Computed values

Dy3NTe3 in P2_1/c; r²SCAN+rVV10 and r²SCAN; wavenumber of the most intense infrared band: 541 1/cm; maximum IR mode intensity: 1389 km/mol; sum of infrared (IR) band intensities: 5210 km/mol; largest ωLO among the polar modes: 586 1/cm